compound, space group, case, theory, remark, result
C₂BiO₃, "C2/m, no. 12", "-2.4% biaxial strain in the (100) plane, other dimensions held", HSE06+D3, -, lowest optical phonon frequency at Γ (imaginary shown as negative) 43.26 cm⁻¹
PrAgPb, "P6₃mc, no. 186", -, PBEsol, not the ground state, calculated energy gap 0.00 eV
Ba2SbCl, R-3m, -, rSCAN, -, atomic volume 40.1 Å³ per atom
Sn₄As₃(0001) surface, "R3̄m, no. 166", Sn termination above As, r2SCAN+rVV10, -, vacuum work function 4.64 eV
orthorhombic CsPbBr₃, -, -, r2SCAN+rVV10, -, minimum lead–bromine bond distance d_min 2.85 Å; minimum cesium–bromine bond distance d_min 3.65 Å
ordered MgSe₀.₅S₀.₅, "P4̄m2, no. 115", -, G0W0 from r2SCAN (with r2SCAN's spin-orbit coupling added), -, "calculated direct bandgap E_g,dir (G0W0 with SOC) 4.78 eV; calculated energy of the minimum direct gap above E_g in G₀W₀ with SO coupling 0.00 eV"
FeCrV₄O₁₂, "C2, no. 5", -, r2SCAN+U, -, per-atom electron population of the occupied Fe(3d) states 5.6; occupied Fe 3d band center relative to the valence band maximum -6.87 eV; per-atom electron population of the occupied Cr(3d) states 4.0; occupied Cr 3d band center relative to the valence band maximum -2.81 eV; per-atom electron population of the occupied V(3d) states 2.9; occupied V 3d band center relative to the valence band maximum -4.27 eV
LaZnGa, "P6₃/mmc, no. 194", -, r2SCAN, -, real dielectric function ε_1(633 nm) 0.31; absorptive part ε_2 of the complex permittivity for 633 nm light 16